Calculations on Zr2Nb2AlGa [Cmcm] with r2SCAN yield a mean distance from Al to its 9 nearest neighbours of 2.828 Å.